First-principles data

CaGa₄ [C2/m, monoclinic]
functional: r²SCAN
cell volume: 198.3 Å³
number of formula units Z: 2